Computed values

[HSE06] InS in #160, Va_S center, at (0, 0, 0.5), Wyckoff 3a: acceptor level (−/0) above Ev = 1.60 eV, acceptor level (−/0) below Ec = 0.06 eV
[HSE06] Ba₂HfTiO₆ in #99, Ti_Hf center (remark: further charges may be stable): transition level (0/2+) above Ev = 0.38 eV, transition level (0/2+) below Ec = 3.68 eV, acceptor level (−/0) above Ev = 3.62 eV, acceptor level (−/0) below Ec = 0.44 eV